Crystal & Symmetry & Functional & Result \\
\hline
BeBaSi & P4/nmm & rev-vdW-DF2 & volume 22.7 Å³/atom \\
Ga$_{3}$Au$_{7}$ & P6$_{3}$mc & DFT-r2SCAN & calculated band gap 0.00 eV \\